Within r2SCAN meta-GGA, Mn2W (space group C2/m) (remark: doubtful) is found to have a cell volume V (Z = 4) of 160.5 Å³ and a volume per atom of 13.38 Å³.